{"compound": "MgP2", "space_group": "Pna2_1", "system": "T = 300 K", "method": "r²SCAN", "cubic forces at classical thermal displacements percent of harmonic": 18, "four phonon percent of heat carrying phonons scattering": 7, "tunnelling percent of conductivity": 1}
{"compound": "Zn3Sn2O7", "space_group": "Cmc2_1", "system": "T = 600 K", "method": "r²SCAN", "cubic forces at classical thermal displacements percent of harmonic": 22, "four phonon percent of heat carrying phonons scattering": 17, "tunnelling percent of conductivity": 27}
{"compound": "Cu2Ga2TeS3", "space_group": "C2", "system": "T = 300 K", "method": "r²SCAN", "cubic forces at classical thermal displacements percent of harmonic": 21, "four phonon percent of heat carrying phonons scattering": 12, "tunnelling percent of conductivity": 1}
{"compound": "KSbO3", "space_group": "R-3", "system": "at 600 K", "method": "r²SCAN", "cubic forces at classical thermal displacements percent of harmonic": 19, "four phonon percent of heat carrying phonons scattering": 10, "tunnelling percent of conductivity": 11}